Calculations on BaO₁₈W₆ [P6mm] with GGA-PBEsol yield a unit cell volume (Z = 1) of 363.0 Å³ and a volume per atom of 14.52 Å³.